CeCoOs (space group Imma); r2SCAN; ΔE_hull: 18 meV per atom; cohesive energy of the solid: 5.77 eV/atom; density of states at the Fermi energy: 1.07 per eV per atom; γ_band: 7.53 mJ/(mol K²); ρ_calc: 12.75 g/cm³; heat of formation with spin-orbit effects included: -0.177 eV/atom
MgCo2B2 (space group Fddd, no. 70); r2SCAN; ΔE_hull: 83 meV per atom; cohesive energy of the solid: 4.87 eV/atom; density of states at the Fermi energy: 0.09 per eV per atom; γ_band: 1.00 mJ/(mol K²); ρ_calc: 5.05 g/cm³
Ca2InBi4 (space group I4/mmm, no. 139); r²SCAN+rVV10; ΔE_hull: 83 meV per atom; cohesive energy of the solid: 2.97 eV/atom; density of states at the Fermi energy: 0.39 per eV per atom; γ_band: 6.51 mJ/(mol K²); ρ_calc: 7.74 g/cm³; heat of formation with spin-orbit effects included: -0.509 eV/atom
Cu2PSe3 (space group Imm2, no. 44); r2SCAN; ΔE_hull: 46 meV per atom; cohesive energy of the solid: 3.28 eV/atom; density of states at the Fermi energy: 0.26 per eV per atom; γ_band: 3.66 mJ/(mol K²); ρ_calc: 5.32 g/cm³
Cu3V4O12 (space group Cm, no. 8); r²SCAN+U; ΔE_hull: 51 meV per atom; density of states at the Fermi energy: 0.17 per eV per atom; γ_band: 7.4 mJ/(mol K²); ρ_calc: 5.16 g/cm³
La2Ag2Au3 (space group Cmcm); r2SCAN; ΔE_hull: 28 meV per atom; cohesive energy of the solid: 4.03 eV/atom; density of states at the Fermi energy: 0.54 per eV per atom; γ_band: 8.96 mJ/(mol K²); ρ_calc: 10.81 g/cm³; heat of formation with spin-orbit effects included: -0.636 eV/atom
NiPdZn2 (space group P4/mmm, no. 123); r2SCAN; ΔE_hull: 21 meV per atom; cohesive energy of the solid: 3.33 eV/atom; density of states at the Fermi energy: 0.29 per eV per atom; γ_band: 2.76 mJ/(mol K²); ρ_calc: 9.63 g/cm³
NbPd4Zn5 (space group P4/mmm, no. 123); r2SCAN; ΔE_hull: 34 meV per atom; cohesive energy of the solid: 3.50 eV/atom; density of states at the Fermi energy: 0.30 per eV per atom; γ_band: 7.1 mJ/(mol K²); ρ_calc: 9.80 g/cm³
MgCr3Am4O12 (space group P-1, no. 2); r²SCAN+U; ΔE_hull: 25 meV per atom; density of states at the Fermi energy: 0.30 per eV per atom; γ_band: 14.2 mJ/(mol K²); ρ_calc: 9.77 g/cm³; heat of formation with spin-orbit effects included: -2.971 eV/atom
CaRhN (space group P4_2/mmc, no. 131); r2SCAN; ΔE_hull: 0.0 meV per atom; cohesive energy of the solid: 4.82 eV/atom; density of states at the Fermi energy: 0.42 per eV per atom; γ_band: 2.97 mJ/(mol K²); ρ_calc: 5.39 g/cm³
LaBiSb (space group Cmcm); r²SCAN+rVV10; ΔE_hull: 88 meV per atom; cohesive energy of the solid: 4.12 eV/atom; density of states at the Fermi energy: 0.44 per eV per atom; γ_band: 3.12 mJ/(mol K²); ρ_calc: 8.48 g/cm³; heat of formation with spin-orbit effects included: -0.934 eV/atom
Ba2AgO2Cl2 (space group I4/mmm, no. 139); r2SCAN; ΔE_hull: 0.0 meV per atom; cohesive energy of the solid: 4.41 eV/atom; density of states at the Fermi energy: 0.10 per eV per atom; γ_band: 1.61 mJ/(mol K²); ρ_calc: 5.37 g/cm³
Mg3Pd7Si4 (space group C2/m, no. 12); r2SCAN; ΔE_hull: 49 meV per atom; cohesive energy of the solid: 4.37 eV/atom; density of states at the Fermi energy: 0.31 per eV per atom; γ_band: 10.4 mJ/(mol K²); ρ_calc: 7.04 g/cm³
LaRh2SbP (space group P4/nmm); r2SCAN; ΔE_hull: 0.0 meV per atom; cohesive energy of the solid: 5.28 eV/atom; density of states at the Fermi energy: 0.44 per eV per atom; γ_band: 5.20 mJ/(mol K²); ρ_calc: 8.51 g/cm³; heat of formation with spin-orbit effects included: -1.127 eV/atom
TiCrPd6 (space group P4/mmm, no. 123); r2SCAN; ΔE_hull: 2 meV per atom; cohesive energy of the solid: 4.50 eV/atom; density of states at the Fermi energy: 0.91 per eV per atom; γ_band: 17.20 mJ/(mol K²); ρ_calc: 10.34 g/cm³
Sc2Zn5Al (space group Amm2, no. 38); r2SCAN; ΔE_hull: 37 meV per atom; cohesive energy of the solid: 2.72 eV/atom; density of states at the Fermi energy: 0.43 per eV per atom; γ_band: 8.08 mJ/(mol K²); ρ_calc: 5.66 g/cm³